| compound | space group | functional | remark | result |
|---|---|---|---|---|
| Mg₂SeS | Pna2₁, no. 33 | DFT-HSE06 | - | cell volume 391.5 Å³; number of formula units Z 4; volume per atom 24.47 Å³ |
| IrPdGe | P6₃mc, no. 186 | optB88-vdW | - | cell volume (6 atoms) 95.04 Å³ |
| PtGe₂SSe₂ | P3m1, no. 156 | DFT-PBEsol | - | cell volume 228.1 Å³; number of atoms in the cell 12; volume per atom 19.01 Å³ |
| CuAgCdSiSe2Te2 | Ama2 | DFT-HSE06 | - | cell volume (Z = 4) 864.3 Å³ |
| Pb₃Rb₂O₇ | P2/m, no. 10 | r²SCAN+rVV10 | - | cell volume 217.0 Å³; number of formula units Z 1; volume per atom 18.08 Å³ |
| rutile-type silica | - | AM05 | - | cell volume (Z = 2) 47.16 Å³ |
| MgTlP₃O₉ | P-6c2, no. 188 | DFT-r2SCAN | - | cell volume (Z = 2) 383.9 Å³; volume per atom 13.71 Å³ |
| Ga₂AsSb | Cm, no. 8 | PET-OMAD-S (machine-learned potential) | - | cell volume 407.5 Å³; number of formula units Z 4; volume per atom 25.47 Å³ |
| MoTaCN | P-6, no. 174 | PET-OMat-S (machine-learned potential) | - | cell volume (Z = 3) 136.7 Å³ |
| InGa₂Y₃N₆ | C2/m, no. 12 | DFT-r2SCAN | - | cell volume 308.7 Å³; number of atoms in the cell 24 |
| NbHfSr₂O₆ | P4/mmm, no. 123 | SevenNet-l3i5 (machine-learned potential) | - | cell volume 139.9 Å³; number of atoms in the cell 10 |
| RuBaAs | P4/nmm, no. 129 | PET-OMat-S (machine-learned potential) | - | cell volume (6 atoms) 177.7 Å³; volume per atom 29.61 Å³ |
| CdBaF₂Cl₂ | R-3m, no. 166 | DFT-PBE | - | cell volume (hexagonal axes) 425.5 Å³; number of formula units Z 3; volume per atom 23.64 Å³ |
| In₇BAs₈ | Pmm2, no. 25 | MS2 | - | cell volume 419.5 Å³; number of formula units Z 1; volume per atom 26.22 Å³ |
| alumotantite (aluminum tantalate) | - | DFT-r2SCAN | - | cell volume (24 atoms) 240.2 Å³ |
| diamond (carbon) | - | DFT (LDA) | - | cell volume 44.14 Å³; number of atoms in the cell 8 |
| CrFe5Ni | R3m | SevenNet-l3i5 (machine-learned potential) | - | cell volume (hexagonal axes, 21 atoms) 236.3 Å³; volume per atom 11.25 Å³ |
| Ba2ScRuO6 | Fm-3m | DFT-HSE06 | not the ground state | cell volume 533.7 Å³; number of formula units Z 4; volume per atom 13.34 Å³ |
| Zn₄PdSr | P-6m2, no. 187 | PET-OMat-S (machine-learned potential) | - | cell volume 114.2 Å³; number of formula units Z 1 |
| Ar | Pm-3n | HSE06+D3 | - | cell volume 373.6 Å³; number of atoms in the cell 8 |
| Cd₂SiGeP₃As | P1, no. 1 | DFT-HSE06 | - | cell volume (8 atoms) 179.9 Å³ |
| PbYPSe | P4/mmm, no. 123 | DFT-PBE | - | cell volume (Z = 1) 104.4 Å³ |
| A15 AuZr₃ | Pm-3n, no. 223 | PET-OMat-S (machine-learned potential) | - | cell volume 169.3 Å³; number of atoms in the cell 8; volume per atom 21.16 Å³ |
| TiZr₂NaSe₆ | P-31m, no. 162 | DFT-r2SCAN | - | cell volume 269.3 Å³; number of formula units Z 1 |